monoclinic FeSrOS (space group P2₁/m)
functional: r2SCAN and HSE06
highest polar longitudinal frequency: 490 cm-1

monoclinic PtZrS₄ (space group P2/m)
functional: DFT-LDA
computed smallest direct gap: 0.769 eV

CdSiAsP (space group I212121)
functional: r2SCAN with spin–orbit coupling
undoped Seebeck coefficient (900 K): -283 μV/K

orthorhombic CrAsSe₃ (space group Pnma)
functional: r2SCAN+rVV10
electron mass (along b): 0.20 m_e
electron mass (along c): 0.86 m_e
electron mass (along a): 0.89 m_e

tetragonal PtRh₂Y₃ (space group P4/mmm)
functional: r²SCAN
states at the Fermi level per eV per atom of its element (Y 4d): 0.40
states at the Fermi level per eV per atom of its element (Rh 4d): 0.48
states at the Fermi level per eV per atom of its element (Pt 5d): 0.22

Cr5S8 (space group C2/m)
functional: r²SCAN
states at the Fermi level per eV per atom of its element (Cr 3d): 0.21
states at the Fermi level per eV per atom of its element (S 3p): 0.18

monoclinic ScAgSrS₃ (space group P2₁/m)
functional: r²SCAN
energy above hull: 45 meV/atom
cohesive energy: 4.67 eV/atom
density: 4.27 g/cm³

Cs2ZnCl3F2 (space group Amm2)
functional: optB88-vdW
volume: 26.1 Å³ per atom

Sc₂Sb/Si(001) interface
functional: r2SCAN with HSE06 band edges
remark: this method failed its lab check
electron barrier: 0.10 eV
hole barrier: 1.02 eV

orthorhombic AlNiMgLa (space group Cmc2₁)
functional: r²SCAN
states at the Fermi level: 0.36 per eV per atom

hexagonal InMgTm (space group P6̄2m)
functional: r²SCAN
superconducting temperature at other mu star without 4f moments (0.10): 0.00 K
superconducting temperature at other mu star without 4f moments (0.16): 0.00 K

Ba2P2S6 (space group P21/c), P vacancy, in the growth that favours it most
functional: r2SCAN+rVV10 with HSE06 band edges
formation energy with Fermi level in mid gap: 1.80 eV

Sr8Cu8O17 (space group C2/m)
functional: r²SCAN
formation energy: -1.87 eV per atom

monoclinic K₃PrP₂O₈ (space group P2₁/m)
functional: r²SCAN
volume: 14.4 Å³ per atom

hexagonal TaSc₂N₃ (space group P6₃/mmc)
functional: r²SCAN
formation energy: -1.98 eV per atom

trigonal RuMgRbCl₆ (space group P312)
functional: HSE
sizes of the largest moments within atomic spheres (Ru): 0.76 μB

orthorhombic FeHfB₃ (space group Cmcm)
functional: r²SCAN
formation energy: -0.65 eV per atom

orthorhombic Ti₅CN₄ (space group Immm)
functional: r²SCAN
electrons per atom (filled shells, Ti 3d): 2.5
band centre from the Fermi level (filled shells, Ti 3d): -4.06 eV
electrons per atom (filled shells, C 2p): 3.4
band centre from the Fermi level (filled shells, C 2p): -3.94 eV
electrons per atom (filled shells, N 2p): 4.2
band centre from the Fermi level (filled shells, N 2p): -5.42 eV

orthorhombic Er₂Ba₃P₄S₁₆ (space group Pbcn), with r2SCAN cell and atomic positions
functional: PBE0
remark: 4f levels left out
computed least direct gap: 4.16 eV

orthorhombic Fe₅MnBi₃BaK₂O₁₅ (space group Pmmn)
functional: r²SCAN
density: 6.65 g/cm³
energy above competing phases: 39 meV/atom
cohesive energy: 4.69 eV/atom

cubic GaCuMgSc (space group F4̄3m)
functional: r²SCAN
interband ε2 (3 eV): 19
interband ε2 (5 eV): 9.0

Nd2PdPb (space group Pm)
functional: r²SCAN
formation energy: -0.78 eV per atom

orthorhombic Y₄LaS₅ (space group Immm)
functional: r²SCAN
volume: 22.0 Å³ per atom

antiperovskite Sc3InC (space group Pm-3m)
functional: r2SCAN with spin–orbit coupling
remark: The undoped crystal's own electrons and holes change the coefficient by 10 μV/K or more up to 10²⁰ per cm³ at 300 K, up to 10²⁰ at 600 K and up to 10²¹ at 900 K, and the second set's often at heavier doping and lower temperature too. Those values, of which some even have their sign reversed, hang on the overlap, and on giving electrons and holes the same relaxation time. r2SCAN can close a real gap. HSE06 gives these bands no gap
undoped Seebeck coefficient (300 K): -38 μV/K
undoped Seebeck coefficient (600 K): -25 μV/K
undoped Seebeck coefficient (900 K): -11 μV/K

monoclinic CrSrN₂ (space group P2₁/c)
functional: r²SCAN
Neel temperature: 380 K
mean field temperature: 1070 K
Curie Weiss temperature: -40 K
magnon bandwidth: 615 meV
fastest magnon speed: 94 km/s
slowest magnon speed: 13 km/s

rhombohedral EuNaK₂Cl₆ (space group R3̄m)
functional: r2SCAN+rVV10
energy above hull: 90 meV/atom
cohesive energy: 3.58 eV/atom
density: 2.58 g/cm³

Ti4Ir5In (space group P4/mmm)
functional: r²SCAN
interband ε2 (3 eV): 24
interband ε2 (5 eV): 15

1T-platinum disulfide
functional: r2SCAN+D4
formation energy: -0.45 eV per atom
experiment: formation enthalpy = -26.7 kcal/mol (CdI2 type, 298 K)

alpha-hafnium oxide phosphate (101̄) surface, top layer HfO₃, then O
functional: r²SCAN
filled surface states above valence top: 0.30 eV
tensile surface stress averaged over directions: 1.4 N/m

orthorhombic NH₄H₂PO₂ (space group Cmme)
functional: r2SCAN+rVV10
electrons per atom (filled shells, N 2p): 4.3
band centre from the valence band top (filled shells, N 2p): -6.61 eV
electrons per atom (filled shells, H 1s): 0.7
band centre from the valence band top (filled shells, H 1s): -5.55 eV
electrons per atom (filled shells, P 3p): 1.9
band centre from the valence band top (filled shells, P 3p): -4.87 eV

orthorhombic W₃VN₄ (space group Amm2)
functional: GGA-PBEsol
lowest optical phonon at the zone centre (negative if imaginary): 140.9 cm⁻¹
electron-phonon coupling constant λ: 0.752
electrons' mean free path at 300 K: 4.122 nm

tetragonal Mo₄CoNb₃ (space group P4/mmm)
functional: r2SCAN+rVV10
density of states within about 0.2 eV of the Fermi level: 0.584 states/eV per atom
spin polarisation near the Fermi level: 12.78 %
largest spin moment on one atom: 1.822 μB